DFT results

r2SCAN+rVV10 predicts that C22H32N2NiO10 in P1 has a 300 K effective density of valence-band states NV of 3.6e+20 cm^-3, an E(VB) − E(VB−1) in the spin channel of the valence-band maximum of 0.05 eV and a splitting between the highest spin-up and highest spin-down valence states of 0.10 eV.

r2SCAN+rVV10 gives monoclinic ZrO₂ (110) with a Bi₂Se₃O₁₀ (11-1) overlayer an interface separation energy of 1.21 J/m², a closest atomic contact across the interface of 2.08 Å and an interface dipole barrier of 0.58 eV.

r2SCAN with HSE06 band edges predicts that Mo-site Nb (Nb_{Mo}) in Y₂Mo₄O₁₅ in P2₁/c, #14 (4e site (0.12, 0.1, 0.16)) (remark: further charges may be stable) has a luminescence band width at 300 K for capture of an electron by the defect with charge 0 of 0.73 eV.

r2SCAN+rVV10 gives K₂UPuTe₄ in P2/m, #10 a magnetic moment on the uranium atom of 2.69 Bohr magnetons and a magnetic moment on the plutonium atom of 5.08 Bohr magnetons.

r2SCAN meta-GGA predicts that CaH4P2O8 in P-1 has an elastic stiffness C44 of 22.5 GPa, an elastic stiffness C55 of 25.3 GPa, an elastic stiffness C66 of 11.8 GPa, an elastic stiffness C14 of -2.4 GPa, an elastic stiffness C15 of -16.2 GPa and an elastic stiffness C16 of 1.3 GPa.

r2SCAN+rVV10 predicts that RbTlMgCl₆ in P312, #149 has a mh* (ab plane) of 4.3 m₀.

a photovoltaic cell's simulation (drift-diffusion, with HSE06's gap and AMSET on r2SCAN's bands) gives BiSiTe₃ in P-31m, #162 a photovoltaic efficiency η under lamplight of 0 %.

r2SCAN meta-GGA predicts that MgHfPtZn in F-43m, #216 (ε_biax = +0.75% in the (001) plane) has a mass per unit volume of 11.35 g/cm³, an average nearest-neighbor distance ⟨dNN⟩ of 2.803 Å, a smallest first-neighbour distance of hafnium of 2.803 Å, a longest Hf bond length in the first coordination shell of 2.803 Å and a strain perpendicular to the (001) plane of -1.066 %.

r2SCAN meta-GGA gives Ba₃Y₂MoO₉ in C2/c, #15 a centre of the most intense infrared absorption band of 523 cm-1, a maximum IR mode intensity of 2272 km/mol, a total intensity of the IR-active modes of 18300 km/mol and a frequency of the highest polar LO mode of 737 cm-1.

PET-OMAD-S (machine-learned potential) gives Zn4Hg3Se3Te4 in R3m a softest optical mode frequency at q = 0 (negative if unstable) of 14.22 cm-1.

r2SCAN+rVV10 predicts that Sc₅AsTe₅ in C2/m, #12 has a formation enthalpy of -1.5 eV atom⁻¹.

SOGGA gives a neutral Zn vacancy (site 3 of 3) in ScZn3InO6 in R3m (33-atom cell, from the pure elements) (remark: doubtful: it includes the strain energy of another functional's geometry) a formation energy of 4.8 eV.